DFT results

r2SCAN+rVV10 with HSE06 band edges gives an orthorhombic CuSbS₂(001)/tetragonal Si₃Ge(110) [diamond structure (100)] heterostructure a barrier height for electrons going from the substrate to the film of 0.68 eV.